First-principles data

We ran r2SCAN on Ti₄W₂C₃S₃ (C2/c, #15) and found that its per-atom electron population of the occupied S(3p) states is 4.6 and its centre of gravity of the occupied S 3p states with respect to the Fermi energy is -5.62 eV.
We ran r²SCAN+rVV10 with HSE06 band edges on Fm-3m PbSe(110) on R-3m Sr3P2O8(01-12) and found that its VBO (film relative to the substrate) is 3.40 eV and its CBO (film relative to the substrate) is -3.82 eV.
When HgCdTe (68.75% Hg)/CdMgTe (81.25% Cd) grown on CdTe(001) is calculated with HSE06+SOC, the CBO (second layer relative to the first layer) is 0.999 eV, the VBO (first layer relative to the second layer) is 0.451 eV, the computed Eg(first layer) is 0.105 eV and the computed Eg(second layer) is 1.55 eV.
When AgNb₂Te₄ (Pm, #6) is calculated with r²SCAN+rVV10, the Drude plasma energy ħΩ_p is 1.88 eV, the square root of the mean-square Fermi velocity is 2.86 ×10⁵ m/s, the ρ0 × λ is 42.0 ×10⁻¹⁶ Ω m², the smallest principal plasma frequency is 1.20 eV, the maximum plasma energy ħω_p is 2.54 eV and the electrical resistivity times electron mean free path (ρ·λ) for transport along the best axis is 24.9 ×10⁻¹⁶ Ω m².
When SrTaO2N (Cc) is calculated with r2SCAN, the electron effective mass m* is 0.75 m_0.
When FeCo₅ (Cmmm, #65) is calculated with r2SCAN, the width of the hyperbolic frequency range is 0.00 eV and the average imaginary part of the interband relative permittivity (800–2500 nm) is 19.
When Cr₂GaC (P6₃/mmc, #194) is calculated with r2SCAN, the Drude plasma energy ħΩ_p is 2.43 eV, the square root of the mean-square Fermi velocity is 2.68 ×10⁵ m/s, the ρ0 × λ is 25.7 ×10⁻¹⁶ Ω m², the smallest principal plasma frequency is 1.33 eV, the maximum plasma energy ħω_p is 2.83 eV and the electrical resistivity times electron mean free path (ρ·λ) for transport along the best axis is 20.2 ×10⁻¹⁶ Ω m².
We ran PBEsol on SnZn₄Te₂Se₃ (Cm, #8) and found that its hole effective mass (harmonic mean over directions) is 0.651 m_0, its G_VRH is 15.40 GPa, its Young's modulus E in the Hill approximation is 41.36 GPa, its Poisson's ratio (Voigt–Reuss–Hill average) is 0.343 and its longitudinal sound velocity vl (polycrystalline) is 3.412 km s⁻¹.
We ran r²SCAN+SOC on ordered Ba₁.₅Sr₀.₅Si (Pmc2₁, #26) (remark: The undoped crystal's own electrons and holes change the coefficient by 10 μV/K or more up to 10¹⁹ per cm³ at 600 K and up to 10²⁰ at 900 K, and the second set's often at heavier doping and lower temperature too. Those values, of which some even have their sign reversed, hang on the gap, and on giving electrons and holes the same relaxation time. r2SCAN usually makes a gap too narrow. HSE06 gives these bands a gap of 0.60 eV) and found that its ratio of c-axis electrical conductivity to relaxation time at 300 K without doping is 0.00040 ×10¹⁸ per Ω m s, its ratio of c-axis electrical conductivity to relaxation time at 600 K without doping is 0.068 ×10¹⁸ per Ω m s and its ratio of c-axis electrical conductivity to relaxation time at 900 K without doping is 0.52 ×10¹⁸ per Ω m s.
We ran r²SCAN+SOC on holes in Sr₂BiGaO₆ (I4/m, #87) (remark: The undoped crystal's own electrons and holes change the coefficient by 10 μV/K or more up to 10¹⁹ per cm³ at 900 K, and the second set's often at heavier doping and lower temperature too. Those values hang on the gap, and on giving electrons and holes the same relaxation time. r2SCAN usually makes a gap too narrow. HSE06 gives these bands a gap of 1.80 eV) and found that its maximum PF/τ at 300 K is 31 ×10¹⁰ W/(m K² s), its maximum PF/τ at 600 K is 51 ×10¹⁰ W/(m K² s) and its maximum PF/τ at 900 K is 57 ×10¹⁰ W/(m K² s).
We ran r²SCAN+U on Mn6OF11 (C2) and found that its effective density of states for holes at T = 300 K is 1.4e+20 cm⁻³, its energy separation to the next valence band of the same spin is 0.61 eV and its energy separation between the spin-up and spin-down valence-band maxima is 0.70 eV.
We ran r²SCAN+rVV10 on PdO₂ (Cmce, #64) and found that its ΔEf is -0.5 eV/atom.
We ran RPBE on MgZn2-type GdRu₂ and found that its net magnetic moment μ is 2.3 μB/atom. Experimentally, it has a saturation moment per atom of 2.1 μB (MgZn2 type, 0 K).
When MgGa₂ (C2/c, #15) is calculated with LDA (remark: doubtful: it includes the strain energy of another functional's geometry), the ΔEf is 0.0 eV/atom. As measured, MgGa2 (phase not stated) has a formation enthalpy of -27.72 kJ/mol, or -0.09575 eV/atom (derived from measured fusion and liquid mixing enthalpies, fusion and mixing calorimetry).
We ran rVV10 on Ga6Se5S (P3m1) (+2.4% uniaxial strain along [1-100], other dimensions held) (remark: without LO-TO splitting) and found that its highest-frequency Γ mode without LO–TO splitting is 296 1/cm.
When Cr₃NiAs₄ (P2/m, #10) is calculated with r2SCAN, the electric field gradient Vzz at Ni is 0.78 ×10²¹ V/m², the electric field gradient asymmetry η at the nickel nucleus is 0.82, the absolute value of the nuclear quadrupole coupling constant of nickel is 3.04 MHz and the highest Ni NQR frequency is 1.68 MHz.